With r²SCAN+rVV10, we obtain for Mg5TeSe4 (space group I-4m2) an energy above the convex hull of 30 meV/atom, a cohesive energy of the solid of 3.59 eV/atom, a density of 3.43 g/cc and a formation energy with SOC of -1.351 eV/atom.
Calculations on CsRbSnS3 (space group C2/m) with r²SCAN+rVV10 yield an energy above the convex hull of 0.0 meV/atom, a cohesive energy of the solid of 3.53 eV/atom, a density of 3.55 g/cc and a formation energy with SOC of -1.141 eV/atom.